Simulation summary

- Ga2AlP2N (I-4m2): PBEsol volume of the unit cell 203.4 Å³, number of atoms in the cell 12
- Magnéli phase V5O9 (P-1): r²SCANh volume of the unit cell (28 atoms) 281.7 Å³, volume per atom 10.06 Å³
- cubic InBSBr4 (No. 216): PBE volume of the unit cell (28 atoms) 914.2 Å³
- orthorhombic Mg8S3O2SeTe2 (No. 25): SevenNet-l3i5 (machine-learned potential) (remark: doubtful: it relaxed to a cell whose proportions differ from the given one's by over 8%) volume of the unit cell 360.3 Å³, number of atoms in the cell 16
- rhombohedral KAuCl2 (No. 166): r²SCAN volume of the unit cell (hexagonal axes) 450.4 Å³, number of atoms in the cell 12
- rhombohedral Y8ZnGe3Te4 (No. 166): r²SCAN+rVV10 volume of the unit cell (hexagonal axes, Z = 3) 1311 Å³, volume per atom 27.32 Å³
- tetragonal YTiHfIr2 (No. 119): r²SCAN+D3(BJ)-ATM volume of the unit cell (Z = 2) 203.0 Å³
- tetragonal Cd5SSe3Te (No. 107): r²SCAN+SOC volume of the unit cell 473.8 Å³, number of formula units Z 2